{"formula": "Cu3AuAs2", "sg": "P-4m2", "xc": "MACE-MPA-0 (machine-learned potential)", "unit cell volume [Å³]": 94.40, "number of atoms in the cell": 6}
{"formula": "Zr4PtGe", "sg": "I422", "xc": "OFR2", "unit cell volume (12 atoms) [Å³]": 237.7}
{"formula": "TaMgTl3K8O3F12", "sg": "I4mm", "xc": "r²SCAN", "unit cell volume [Å³]": 1005, "number of atoms in the cell": 56}
{"formula": "PdLi2I6", "sg": "I4/mmm", "xc": "PET-OMat-S (machine-learned potential)", "unit cell volume [Å³]": 654.4, "number of formula units Z": 2, "volume per atom [Å³]": 36.36}
{"formula": "SnAg2Se2S", "sg": "Cmc21", "xc": "r2SCANh", "unit cell volume [Å³]": 637.2, "number of atoms in the cell": 24}
{"formula": "Cs2SeI4", "sg": "I4/mmm", "xc": "TM", "unit cell volume (Z = 2) [Å³]": 698.7}
{"formula": "PbZr2SiO8", "sg": "I-4", "xc": "MACE-MPA-0+D3(BJ) (machine-learned potential)", "unit cell volume [Å³]": 272.0, "number of atoms in the cell": 24}
{"formula": "GaZn2Ti", "sg": "P4/mmm", "xc": "PET-OMat-S (machine-learned potential)", "unit cell volume [Å³]": 60.49, "number of formula units Z": 1}
{"formula": "BiKSTe", "sg": "R3m", "xc": "LDA", "unit cell volume (hexagonal axes) [Å³]": 360.9, "number of atoms in the cell": 12}
{"formula": "Sc6Al4B9", "sg": "P3m1", "xc": "r²SCAN", "unit cell volume [Å³]": 933.3, "number of atoms in the cell": 76, "volume per atom [Å³]": 12.28}
{"formula": "Pd6SrGe4", "sg": "P-6m2", "xc": "r²SCAN", "unit cell volume (11 atoms) [Å³]": 184.8, "volume per atom [Å³]": 16.80}
{"formula": "Ge4S3Te", "sg": "C2/m", "xc": "PBEsol", "unit cell volume (16 atoms) [Å³]": 330.1}